Simulation summary

crystal & space group & theory & result \\
\hline
CdF$_{2}$ & P4$_{2}$/mnm, tetragonal & HSE06 & unit-cell volume (6 atoms) 93.06 Å³ \\
Hg2Zn4Se3Te3 & P3m1 & PET-MAD-S 1.6 (machine-learned potential) & cell volume V (Z = 1) 333.3 Å³ \\
Y$_{3}$Au$_{4}$Sn$_{4}$ & Immm, orthorhombic & r2SCAN & unit cell volume 507.3 Å³; number of formula units Z 2 \\
Cd$_{3}$S$_{2}$Se & Cm, monoclinic & PBE & volume of the unit cell 655.4 Å³; number of formula units Z 4; volume per atom 27.31 Å³ \\
A15 Nb3Os & Pm-3n & PBE & volume of the conventional unit cell 137.2 Å³; number of atoms in the cell 8 \\
Ir$_{2}$Si & P-62m, hexagonal & r2SCAN & volume of the conventional unit cell 125.1 Å³; number of formula units Z 3 \\
SnO$_{2}$ & Pccn, orthorhombic & PBEsol & unit cell volume 433.6 Å³; number of atoms in the cell 24 \\
Ba$_{2}$AgAl$_{7}$ & P-4m2, tetragonal & r2SCAN & volume of the conventional unit cell 236.2 Å³; number of formula units Z 1 \\